Calculated properties

Within optPBE-vdW, BaSrFe₂Rh₂P₄ (space group C222) is found to have a cell volume V (20 atoms) of 373.0 Å³.
2H-WSSe was studied in DFT (LDA), where its cell volume V (Z = 2) equals 106.8 Å³.
Within DFT (r2SCAN), EuMnSbF (space group P4/nmm) is found to have a cell volume V of 171.0 Å³ and a number of atoms in the cell of 8.
La<sub>2</sub>Ni<sub>4</sub>Zn<sub>5</sub> (space group Fmmm) was studied in DFT (r2SCAN), where its cell volume V equals 737.4 Å³ and its number of atoms in the cell equals 44.